Calculated properties

Hf2ON2 in #139, Sm at the Hf position (SmHf), optimal growth conditions for forming the defect
functional: r2SCAN with HSE06 band edges
remark: further charges may be stable
charge-state +1 formation energy (E_F at the VB maximum): 4.15 eV
charge-state 0 formation energy (E_F at the VB maximum): 3.70 eV
charge-state -1 formation energy (E_F at the VB maximum): 3.79 eV

Ti4Mo4C3N in I4mm
functional: DFT (LDA)
D(E) averaged from about 0.4 eV below to about 0.4 eV above E_F: 0.389 states/eV per atom

Ba3LiSbO6 in #167
functional: DFT-r2SCAN
specific heat capacity at constant volume c_V (T = 298 K): 0.364 kJ/(kg K)

InAu6Ca2 in #164
functional: DFT-r2SCAN
maximum ρλ over the transport axes: 29.4 ×10⁻¹⁶ Ω m²

Ru2Al in Cmcm
functional: DFT-r2SCAN
bulk modulus B_0: 255 GPa

SnTa15GeC14 in #11
functional: DFT-r2SCAN
density: 13.74 g/cm³
energy relative to competing phases: 35 meV atom⁻¹
cohesive energy: 8.14 eV/atom
DOS at the Fermi level: 0.33 per eV per atom

Ga6NiSr in #123
functional: DFT-PBEsol
theoretical energy gap: 0.00 eV

TiCaF6, (001) thin film, roughly 8 Å in thickness, outermost F sites occupied by Cl
functional: HSE12s
theoretical energy gap: 5.02 eV

CuPd4Fe3 in #139
functional: DFT-r2SCAN
interband ε_2 at 3 eV: 14
interband ε_2 at 5 eV: 5.7

Ba2NpAmO6 in C2/m
functional: r2SCAN+U
formation energy: -3.30 eV/atom

beta-TiAl2O5 in #63
functional: DFT-HSE06
theoretical energy gap: 4.84 eV

AgSmAs2 in #129
functional: DFT-r2SCAN
ħω_p: 5.06 eV
rms electron group velocity at E_F: 10.6 ×10⁵ m/s
electrical resistivity times electron MFP: 22.8 ×10⁻¹⁶ Ω m²
lowest Drude plasma frequency: 1.06 eV
largest principal value of ω_p: 6.15 eV
product of resistivity and electron mean free path along the most favourable axis: 15.5 ×10⁻¹⁶ Ω m²